First-principles data

Mg7CaSi4 (P-43m, cubic) by DFT-PBE => volume of the conventional unit cell 270.5 Å³, number of atoms in the cell 12
CGeSi4 (P3m1, trigonal) by DFT-PBE => volume of the conventional unit cell (6 atoms) 105.1 Å³
Ga2Ni4Ti3 (P-3m1, trigonal) by DFT-r2SCAN => volume of the conventional unit cell 115.6 Å³, number of atoms in the cell 9
GaInCu4 (F-43m, cubic) by DFT-r2SCAN => volume of the conventional unit cell 331.9 Å³, number of formula units Z 4
Al2Ag2Ba (I4/mmm, tetragonal) by DFT-PBE => volume of the conventional unit cell 243.3 Å³, number of atoms in the cell 10
PbB2Se4 (I422, tetragonal) by DFT-HSE06 => volume of the conventional unit cell 311.8 Å³, number of formula units Z 2
AuAg2Ba3 (Cmmm, orthorhombic) by DFT-r2SCAN => volume of the conventional unit cell 795.8 Å³, number of formula units Z 4
TiPbCO (P3m1, trigonal) by rev-vdW-DF2 => volume of the conventional unit cell (4 atoms) 65.35 Å³